When AlB2-type YB2 is calculated with revTPSS, the formation energy is -0.6 eV atom⁻¹.

When La3S4 in I-43d, No. 220 is calculated with HSEsol, the formation energy is -2.4 eV atom⁻¹. Experimentally, it has a formation enthalpy of -401 kcal/mol (298 K).

We ran r2SCAN on Al3Fe5 in Pmmm, No. 47 and found that its formation energy is -0.2 eV atom⁻¹.

We ran r²SCAN+U+rVV10 on Rb4CrBr6 in P4/mnc and found that its formation energy is -1.7 eV atom⁻¹.